DFT results

[DFT (r2SCAN)] PtAg3 in R-3m: nearest-neighbour Ag–Ag distance = 2.84 angstrom, nearest-neighbour Pt–Pt distance = 2.84 angstrom
[r²SCAN+rVV10] MnHfSe4 in P2/m: shortest Mn–Se bond length = 2.52 angstrom, shortest Hf–Se bond length = 2.65 angstrom
[DFT (r2SCAN)] MgRuSn in P4/nmm: shortest Ru–Sn bond length = 2.67 angstrom, shortest Mg–Ru bond length = 2.79 angstrom
[DFT (r2SCAN)] LaMn4Si2 in Cmmm: nearest-neighbour Si–Si distance = 2.49 angstrom, shortest Mn–Si bond length = 2.56 angstrom, shortest La–Si bond length = 3.20 angstrom
[DFT (r2SCAN)] orthorhombic AgAlO2: shortest Al–O bond length = 1.75 angstrom, shortest Ag–O bond length = 2.34 angstrom
[r²SCAN+rVV10] Tl2CuMgCl5 in Cmc21: shortest Cu–Cl bond length = 2.21 angstrom, shortest Mg–Cl bond length = 2.46 angstrom, shortest Tl–Cl bond length = 3.06 angstrom
[DFT (r2SCAN)] Zr3Zn11 in Immm: nearest-neighbour Zn–Zn distance = 2.40 angstrom, shortest Zr–Zn bond length = 2.91 angstrom
[DFT (r2SCAN)] YAu4Zn6 in P-6m2: shortest Au–Zn bond length = 2.54 angstrom, shortest Y–Au bond length = 3.21 angstrom
[r²SCAN+U] K3Zn2MnF9 in P4/mmm: shortest Zn–F bond length = 1.99 angstrom, shortest Mn–F bond length = 2.05 angstrom, shortest K–F bond length = 2.86 angstrom
[DFT (r2SCAN)] Nd3Ni6Ga2 in Im-3m: shortest Ni–Ga bond length = 2.49 angstrom, shortest Nd–Ni bond length = 2.82 angstrom
[DFT (r2SCAN)] NbRu4Sn3 in I4/mmm: shortest Nb–Ru bond length = 2.75 angstrom, shortest Ru–Sn bond length = 2.75 angstrom
[DFT (r2SCAN)] MgTi3 in P-6m2: nearest-neighbour Ti–Ti distance = 2.83 angstrom, nearest-neighbour Mg–Mg distance = 2.96 angstrom
[DFT (r2SCAN)] MgZr2In5 in Pbam: shortest Mg–In bond length = 3.05 angstrom, shortest Zr–In bond length = 3.10 angstrom
[DFT (r2SCAN)] Sr3Au4In2 in C2/m: shortest Au–In bond length = 2.77 angstrom, shortest Sr–Au bond length = 3.19 angstrom
[DFT (r2SCAN)] Eu2Y3S6 in C2/m: shortest Y–S bond length = 2.75 angstrom, shortest Eu–S bond length = 2.90 angstrom
[DFT (r2SCAN)] CaYAu2 in Amm2: shortest Ca–Au bond length = 2.99 angstrom, nearest-neighbour Au–Au distance = 3.00 angstrom, shortest Y–Au bond length = 3.05 angstrom
[r²SCAN+rVV10] Ba2ZnTeSe5 in Cmc21: shortest Zn–Se bond length = 2.39 angstrom, shortest Te–Se bond length = 2.64 angstrom, shortest Ba–Se bond length = 3.16 angstrom
[r²SCAN+rVV10] MnN2F2 in C2/m: nearest-neighbour N–N distance = 1.09 angstrom, shortest Mn–F bond length = 2.13 angstrom
[DFT (r2SCAN)] defect chalcopyrite HgGa2S4 in I-4: shortest Ga–S bond length = 2.29 angstrom, shortest Hg–S bond length = 2.56 angstrom
[DFT (r2SCAN)] BiMgMnO6 in P-1: shortest Mn–O bond length = 1.85 angstrom, shortest Mg–O bond length = 2.06 angstrom, shortest Bi–O bond length = 2.08 angstrom
[r²SCAN+U] Cs2BaNpF8 in I-4m2: shortest Np–F bond length = 2.30 angstrom, shortest Ba–F bond length = 2.73 angstrom, shortest Cs–F bond length = 2.90 angstrom
[r²SCAN+rVV10] RbMgScBr6 in P-31c: shortest Sc–Br bond length = 2.65 angstrom, shortest Mg–Br bond length = 2.67 angstrom, shortest Rb–Br bond length = 3.37 angstrom
[DFT (r2SCAN)] Sr3Ag5In6 in Pmmn: shortest Ag–In bond length = 2.86 angstrom, nearest-neighbour Ag–Ag distance = 2.94 angstrom, shortest Sr–Ag bond length = 3.30 angstrom
[DFT (r2SCAN)] Sc7Sn3 in Immm: shortest Sc–Sn bond length = 2.90 angstrom, nearest-neighbour Sc–Sc distance = 3.11 angstrom